Within r²SCAN, monoclinic Cu2SO3 [P21/c] (biaxial ε∥ = +0.8%, (010) plane) is found to have a mean electron mass of 1.91 electron masses.
monoclinic SrCo4O8 [C2/m] was studied in r²SCAN+U, where its mean electron mass equals 5.60 electron masses.